Crystal; Symmetry; Case; Functional; Plasma energy in r2SCAN, with any correction for spin-orbit coupling [eV]
Pd2Au3; C2/m; spin-orbit: if heavy; the bands' velocities (r²SCAN, with PBEsol's spin-orbit correction); 5.49